{"compound": "CaY12Ni6", "space_group": "Im-3", "method": "r²SCAN", "total spin moment [μB/formula unit]": 1.10}
{"compound": "KNa3Cr2F12", "space_group": "P-4m2", "method": "r²SCAN", "remark": "another spin order may be lower", "magnetic moment [μB per formula unit]": 4.00}
{"compound": "LuZn2", "space_group": "Imma", "method": "r²SCAN", "total spin moment [μB per formula unit]": 0.00}
{"compound": "monoclinic europous iodide", "method": "TM", "total magnetic moment per formula unit [μB]": 7.00}
{"compound": "ScTaFe2 intermetallic", "space_group": "No. 225", "method": "r²SCAN+rVV10", "total spin moment per formula unit [μB]": 0.00}
{"compound": "BiNiO5As", "space_group": "No. 2", "method": "r²SCAN+U", "total spin moment per formula unit [μB]": 0.00}
{"compound": "SnNiRhCeSb", "space_group": "No. 129", "method": "GGA-PBEsol", "net moment [μB/formula unit]": 0.37}
{"compound": "CsC6P", "space_group": "No. 12", "method": "r²SCAN+rVV10", "magnetic moment per formula unit [μB]": 0.00}